Computed values

Experiment gives OsAs2 (Pnnm) a density of 11.2 g/cm³ (omeiite, 298 K, calculated from cell of natural mineral, about 14% Ru on Os site, X-ray cell).
Task: estimate the r2SCAN meta-GGA result for omeiite (OsAs<sub>2</sub>) in Pnnm.
Answer: density ρ 11.04 g/cc, energy relative to the most stable decomposition products -184 meV per atom and energy of cohesion 4.90 eV per atom

Task: estimate the r2SCAN meta-GGA result for HgBeTe₂ in I4̄2d, #122.
Answer: density ρ 6.85 g/cc, energy relative to the most stable decomposition products 19 meV per atom and energy of cohesion 2.51 eV per atom

Task: estimate the r²SCAN+D4 result for trifluorophosphine sulfide (PSF<sub>3</sub>) in P-3m1.
Answer: density ρ 1.86 g/cc and energy relative to the most stable decomposition products 12 meV per atom

Q: What does r²SCAN+D4 give for Au<sub>5</sub>SeS<sub>2</sub> in C2/m?
A: The density ρ is 9.83 g/cc and the energy relative to the most stable decomposition products is 25 meV per atom.